Computed values

DFT-PBEsol gives ZnW2Si3 (P4mm) an average volume per atom of 13.7 Å³ per atom.